Crystal  Symmetry  Theory  Result
Li2Mg2In  R-3m  DFT-r2SCAN  conventional cell volume (hexagonal axes, 15 atoms) 304.8 Å³
hexagonal PbSnO3  P63mc  DFT-r2SCAN  cell volume 179.6 Å³; number of formula units Z 2; volume per atom 17.96 Å³
tetragonal Cs2WBr4F2  I4/mmm  r2SCAN+U+rVV10  cell volume V (Z = 2) 578.7 Å³; volume per atom 32.15 Å³
rhombohedral WTeO6  R-3  DFT (LDA)  unit-cell volume (hexagonal axes) 284.4 Å³; number of atoms in the cell 24
hexagonal LaHBrI  P63mc  r2SCAN+rVV10  unit-cell volume 220.9 Å³; number of atoms in the cell 8; volume per atom 27.61 Å³
tetragonal Y2NiAl4Si2  I4/mmm  MACE-MPA-0 (machine-learned potential)  unit cell volume 326.8 Å³; number of formula units Z 2
tetragonal Na3UF8  I4/mmm  r2SCAN+U  volume of the unit cell (24 atoms) 315.4 Å³
V2O5  P-1  DFT-r2SCAN  unit cell volume 190.5 Å³; number of formula units Z 2
Ge2ZrTiO8  Cmm2  MACE-MPA-0+D3(BJ) (machine-learned potential)  volume of the conventional unit cell 254.8 Å³; number of formula units Z 2
rhombohedral NiMnCr2O6  R3  r2SCAN+U  unit cell volume (hexagonal axes) 288.3 Å³; number of formula units Z 3
monoclinic ScAlSi2O7  C2  DFT-PBE  volume of the conventional unit cell (Z = 2) 236.1 Å³; volume per atom 10.73 Å³
monoclinic Hf3CN2  P2/m  PET-OMAD-S (machine-learned potential)  cell volume 139.8 Å³; number of formula units Z 2; volume per atom 11.65 Å³